Computed values

| Formula | Symmetry | System | Functional | Remark | Result |
|---|---|---|---|---|---|
| BaCa₂P₂ | P3̄m1, No. 164 | p-type conduction | r2SCAN+SOC | - | thermopower at 300 K for a doping level of 1e+18 cm⁻³ 751 μV K⁻¹; thermopower at 300 K for a doping level of 1e+19 cm⁻³ 552 μV K⁻¹; thermopower at 300 K for a doping level of 1e+20 cm⁻³ 355 μV K⁻¹; thermopower at 300 K for a doping level of 1e+21 cm⁻³ 167 μV K⁻¹ |
| BiInSe2 | R3m | electrons | HSE06+SOC | - | thermopower at 300 K for a doping level of 1e+18 cm⁻³ -289 μV K⁻¹; thermopower at 300 K for a doping level of 1e+19 cm⁻³ -116 μV K⁻¹; thermopower at 300 K for a doping level of 1e+20 cm⁻³ -62 μV K⁻¹; thermopower at 300 K for a doping level of 1e+21 cm⁻³ -35 μV K⁻¹ |
| Ge3TeSe2 | P3m1 | electrons | r2SCAN+SOC | The undoped crystal's own electrons and holes change the coefficient by 10 μV/K or more up to 10¹⁸ per cm³ at 600 K and up to 10¹⁹ at 900 K, and the second set's often at heavier doping and lower temperature too. Those values hang on the gap, and on giving electrons and holes the same relaxation time. r2SCAN usually makes a gap too narrow. HSE06 gives these bands a gap of 0.55 eV | thermopower at 300 K for a doping level of 1e+18 cm⁻³ -432 μV K⁻¹; thermopower at 300 K for a doping level of 1e+19 cm⁻³ -240 μV K⁻¹; thermopower at 300 K for a doping level of 1e+20 cm⁻³ -86 μV K⁻¹; thermopower at 300 K for a doping level of 1e+21 cm⁻³ -45 μV K⁻¹ |
| AgZnVO4 | I-4 | electrons | r2SCAN+SOC | - | thermopower at 300 K for a doping level of 1e+18 cm⁻³ -554 μV K⁻¹; thermopower at 300 K for a doping level of 1e+19 cm⁻³ -357 μV K⁻¹; thermopower at 300 K for a doping level of 1e+20 cm⁻³ -172 μV K⁻¹; thermopower at 300 K for a doping level of 1e+21 cm⁻³ -55 μV K⁻¹ |
| Mg₂Ge₃O₈ | C2/m, No. 12 | p-type conduction | r2SCAN+SOC | - | thermopower at 300 K for a doping level of 1e+18 cm⁻³ 787 μV K⁻¹; thermopower at 300 K for a doping level of 1e+19 cm⁻³ 589 μV K⁻¹; thermopower at 300 K for a doping level of 1e+20 cm⁻³ 391 μV K⁻¹; thermopower at 300 K for a doping level of 1e+21 cm⁻³ 198 μV K⁻¹ |
| ScAl7N8 | Cm | electrons | r2SCAN+SOC | - | thermopower at 300 K for a doping level of 1e+18 cm⁻³ -345 μV K⁻¹; thermopower at 300 K for a doping level of 1e+19 cm⁻³ -161 μV K⁻¹; thermopower at 300 K for a doping level of 1e+20 cm⁻³ -59 μV K⁻¹; thermopower at 300 K for a doping level of 1e+21 cm⁻³ -32 μV K⁻¹ |
| cadmium polonide | F4̄3m, No. 216 | mobile electrons | r2SCAN+SOC | The undoped crystal's own electrons and holes change the coefficient by 10 μV/K or more up to 10¹⁸ per cm³ at 300 K, up to 10¹⁹ at 600 K and up to 10¹⁹ at 900 K, and the second set's often at heavier doping and lower temperature too. Those values hang on the gap, and on giving electrons and holes the same relaxation time. r2SCAN can close a real gap. HSE06 gives these bands no gap | thermopower at 300 K for a doping level of 1e+18 cm⁻³ -74 μV K⁻¹; thermopower at 300 K for a doping level of 1e+19 cm⁻³ -73 μV K⁻¹; thermopower at 300 K for a doping level of 1e+20 cm⁻³ -24 μV K⁻¹ |
| CaInNbO5 | C2/c | electrons | HSE06+SOC | - | thermopower at 300 K for a doping level of 1e+18 cm⁻³ -430 μV K⁻¹; thermopower at 300 K for a doping level of 1e+19 cm⁻³ -238 μV K⁻¹; thermopower at 300 K for a doping level of 1e+20 cm⁻³ -82 μV K⁻¹; thermopower at 300 K for a doping level of 1e+21 cm⁻³ -55 μV K⁻¹ |